## rhombohedral Cs4Rb3NaCl8 (space group R-3m)
r2SCAN+rVV10 results
electron density-of-states effective mass: 0.43 m_e
effective density of states in the conduction band at 300 K: 7.1e+18 per cm³
energy separation to the next conduction band: 0.47 eV
hole mass: 5.6 m_e
valence-band density-of-states effective mass: 13 m_e
valence band effective density of states Nv at 300 K: 1.1e+21 per cm³

## tetragonal K2ZrWN4 (space group I-4)
DFT-r2SCAN results
electron density-of-states effective mass: 1.5 m_e
effective density of states in the conduction band at 300 K: 4.8e+19 per cm³
energy separation to the next conduction band: 0.46 eV
hole mass: 1.4 m_e
valence-band density-of-states effective mass: 2.5 m_e
valence band effective density of states Nv at 300 K: 1e+20 per cm³

## monoclinic C14H15N5O6 (space group Pc)
r2SCAN+rVV10 results
electron density-of-states effective mass: 3.8 m_e
effective density of states in the conduction band at 300 K: 1.8e+20 per cm³
energy separation to the next conduction band: 0.12 eV
hole mass: 18 m_e
valence-band density-of-states effective mass: 9.4 m_e
valence band effective density of states Nv at 300 K: 7.2e+20 per cm³

## monoclinic Pb2PtBr8 (space group C2/m)
r2SCAN+rVV10 results
electron density-of-states effective mass: 2.9 m_e
effective density of states in the conduction band at 300 K: 1.3e+20 per cm³
energy separation to the next conduction band: 0.30 eV
hole mass: 1.8 m_e
valence-band density-of-states effective mass: 2.8 m_e
valence band effective density of states Nv at 300 K: 1.2e+20 per cm³

## C19H25NO8 (space group P1)
r2SCAN+rVV10 results
electron density-of-states effective mass: 4.9 m_e
effective density of states in the conduction band at 300 K: 2.7e+20 per cm³
energy separation to the next conduction band: 0.71 eV
valence-band density-of-states effective mass: 17 m_e
valence band effective density of states Nv at 300 K: 1.7e+21 per cm³
VB1–VB2 splitting: 0.43 eV

## hexagonal SrZnOTe (space group P6_3mc)
DFT-r2SCAN results
electron density-of-states effective mass: 0.23 m_e
effective density of states in the conduction band at 300 K: 2.7e+18 per cm³
energy separation to the next conduction band: 0.46 eV
hole mass: 0.71 m_e
valence-band density-of-states effective mass: 1.5 m_e
valence band effective density of states Nv at 300 K: 4.8e+19 per cm³

## orthorhombic Sr2YFeO5 (space group Cmc2_1)
r2SCAN+U results
electron density-of-states effective mass: 25 m_e
effective density of states in the conduction band at 300 K: 3.2e+21 per cm³
separation between the lowest conduction band and the next one of the same spin: 0.00 eV
hole mass: 3.2 m_e
valence-band density-of-states effective mass: 3.6 m_e
valence band effective density of states Nv at 300 K: 1.7e+20 per cm³

## monoclinic Sr2VO4 (space group P2_1/c)
r2SCAN+U results
electron density-of-states effective mass: 18 m_e
effective density of states in the conduction band at 300 K: 1.9e+21 per cm³
separation between the lowest conduction band and the next one of the same spin: 0.00 eV
hole mass: 23 m_e
valence-band density-of-states effective mass: 20 m_e
valence band effective density of states Nv at 300 K: 2.2e+21 per cm³